Simulation summary

PBEsol gives Mo3V (Cmcm) a unit cell volume of 235.5 Å³ and a number of atoms in the cell of 16.